First-principles data

r²SCAN run on MgO6Ti3 (11-20) surface [R-3], thickness t = 7.7 Å finished: surface ionization energy = 4.10 eV
GGA-PBEsol run on Cd6S5Te (100) surface [C2], thickness t = 12.6 Å finished: surface ionization energy = 5.70 eV
HSE run on Mg2NiO3 [Immm], (010) surface, ending in Mg2NiO3 over Mg2NiO3, from the bulk band edges finished: surface ionization energy = 5.67 eV
HSE run on thallium(I) nitrate-III (100) surface, terminated by 2 O, with N beneath, from the bulk band edges finished: surface ionization energy = 7.59 eV